Task: estimate the r2SCAN+rVV10 result for LiPb2Br6 (space group Pnnm, #58).
Answer: closest Li–Br contact distance 2.73 Å and closest Pb–Br contact distance 2.92 Å

Task: estimate the r²SCAN result for Sr3Ni2Sn4 (space group C2/m, #12).
Answer: closest Ni–Sn contact distance 2.52 Å, closest Sr–Ni contact distance 3.37 Å and closest Sr–Sn contact distance 3.39 Å

Q: What does r2SCAN+U give for Cs2AgPuCl6 (space group Fm-3m, #225)?
A: The closest Pu–Cl contact distance is 2.71 Å, the closest Ag–Cl contact distance is 2.72 Å and the closest Cs–Cl contact distance is 3.84 Å.

Task: estimate the r²SCAN result for Ag3GeF7 (space group Cm, #8).
Answer: closest Ge–F contact distance 1.78 Å and closest Ag–F contact distance 2.19 Å